Simulation summary

At the DFT-r2SCAN level, Mn2Be3Si in R-3m shows a mass per unit volume of 4.64 g/cm^3, an energy above the convex hull of competing phases of 9 meV/atom, an E_coh per atom of 4.01 eV/atom and a density of states at the Fermi level of 0.39 per eV per atom. As measured, ZnAl2O4 (Fd-3m) has a density of 4.62 g/cm³ (gahnite, 298 K, specific gravity) and a = 8.087 Å (spinel, quenched from 1473 K, X-ray diffraction). According to DFT-PBEsol, gahnite (zinc aluminate) has a mass per unit volume of 4.587 g/cm^3, an average nearest-neighbor distance of 1.922 Å, a length of lattice vector a of 8.098 Å and a mean bond length between the Al site and its 6 nearest neighbours of 1.917 Å. According to r²SCAN+rVV10, HgCdAsBr in #10 has a mass per unit volume of 6.62 g/cm^3, an energy above the convex hull of competing phases of 27 meV/atom and an E_coh per atom of 2.07 eV/atom. At the DFT-r2SCAN level, CaPtP in #109 shows a mass per unit volume of 7.55 g/cm^3, an energy above the convex hull of competing phases of 16 meV/atom, an E_coh per atom of 4.99 eV/atom and a density of states at the Fermi level of 0.31 per eV per atom. According to DFT-PBEsol, Pd4AgInSi in #123 has a mass per unit volume of 10.25 g/cm^3 and a density of states at the Fermi level of 0.19 per eV per atom. According to r²SCAN+rVV10, Tl2Sr2SnS4 in #164 has a mass per unit volume of 5.53 g/cm^3, an energy above the convex hull of competing phases of 49 meV/atom and an E_coh per atom of 4.02 eV/atom. According to r²SCAN+U, KVTeO6 in #46 has a mass per unit volume of 3.99 g/cm^3 and an energy above the convex hull of competing phases of -21 meV/atom. According to DFT-r2SCAN, RbPbVO4 in P63 has a mass per unit volume of 5.06 g/cm^3 and an E_coh per atom of 4.98 eV/atom. According to DFT-r2SCAN, LaRhIn5 in #123 has a mass per unit volume of 8.01 g/cm^3, an energy above the convex hull of competing phases of -15 meV/atom, an E_coh per atom of 3.63 eV/atom and a density of states at the Fermi level of 0.33 per eV per atom. At the DFT-r2SCAN level, Li2Zn2W3O12 in P1 shows a mass per unit volume of 5.38 g/cm^3, an energy above the convex hull of competing phases of 92 meV/atom and an E_coh per atom of 5.53 eV/atom. According to DFT-r2SCAN, Ba2MgB6O12 in #166 has a mass per unit volume of 4.29 g/cm^3, an energy above the convex hull of competing phases of 13 meV/atom and an E_coh per atom of 6.52 eV/atom. At the DFT-r2SCAN level, LaRhGe in #198 shows a mass per unit volume of 7.66 g/cm^3, an E_coh per atom of 5.38 eV/atom and a density of states at the Fermi level of 0.29 per eV per atom. Experimentally, CoO(OH) (NaHF2 type, R-3m) has a density of 4.92 g/cm³ (X-ray density, X-ray powder diffraction). According to r²SCAN+rVV10, CoO(OH) in P21/c has a mass per unit volume of 5.65 g/cm^3, an energy above the convex hull of competing phases of -23 meV/atom and an E_coh per atom of 4.55 eV/atom. According to DFT-r2SCAN, Zr2Ge2SbTe in #11 has a mass per unit volume of 7.43 g/cm^3, an energy above the convex hull of competing phases of 13 meV/atom, an E_coh per atom of 4.75 eV/atom and a density of states at the Fermi level of 0.27 per eV per atom. At the DFT-r2SCAN level, NiPt2Cu in P4/mmm shows a mass per unit volume of 16.00 g/cm^3, an energy above the convex hull of competing phases of 24 meV/atom, an E_coh per atom of 5.11 eV/atom and a density of states at the Fermi level of 0.68 per eV per atom. When Ac2O3 (P-3m1) is measured, the density is 9.19 g/cm³ (printed as specific gravity). At the DFT-PBE level, Ac2O3 in P-3m1 shows a mass per unit volume of 8.97 g/cm^3 and an E_coh per atom of 6.64 eV/atom.